- O$_{5}$TiW (space group P$\bar{1}$): r2SCAN+rVV10 cell volume V (42 atoms) 469.1 Å³
- Al$_{3}$CoMg$_{2}$ (space group P6$_{3}$/mmc): optB86b-vdW cell volume V 193.5 Å³, number of formula units Z 2
- MoNTi (space group Imma): r²SCAN cell volume V (Z = 4) 143.8 Å³
- tetragonal Mg$_{2}$O$_{4}$Ti: r2SCAN+U cell volume V 300.7 Å³, number of atoms in the cell 28
- AuSiTh (space group P$\bar{6}$m2): r²SCAN cell volume V (3 atoms) 66.78 Å³
- As$_{2}$Ni$_{5}$O$_{12}$ (space group C2/m): r²SCAN cell volume V (38 atoms) 400.1 Å³
- ordered LiI$_{0.75}$Cl$_{0.25}$ (space group Pm$\bar{3}$m): GGA-PBE cell volume V (8 atoms) 201.2 Å³
- Rb2Pa3UO12 (space group R-3m): r²SCAN cell volume V (hexagonal axes, Z = 3) 1089 Å³
- ordered Ga$_{0.5}$Al$_{3.5}$NAs$_{3}$ (space group Pm): r²SCAN cell volume V 309.9 Å³, number of atoms in the cell 16
- HO$_{4}$ScTe (space group P2$_{1}$/m): vdW-DF-cx cell volume V 183.5 Å³, number of atoms in the cell 14
- ordered Hf$_{0.5}$Ti$_{0.5}$O$_{2}$ (space group P2/c): MACE-MPA-0 (machine-learned potential) cell volume V (12 atoms) 135.7 Å³, volume per atom 11.31 Å³
- CoIrMo$_{2}$ (space group P3m1): r²SCAN cell volume V 57.17 Å³, number of atoms in the cell 4
- O$_{2}$Ti (space group Pna2$_{1}$): r²SCAN cell volume V (12 atoms) 290.6 Å³, volume per atom 24.22 Å³
- NiTcO3 (space group R3c): r2SCAN+rVV10 cell volume V (hexagonal axes, 30 atoms) 307.8 Å³
- ordered InAs$_{0.5}$Sb$_{0.5}$ (space group I$\bar{4}$2d): r²SCAN cell volume V (16 atoms) 507.6 Å³
- O$_{7}$RuV$_{2}$ (space group C2/c): r2SCAN+rVV10 cell volume V 406.8 Å³, number of atoms in the cell 40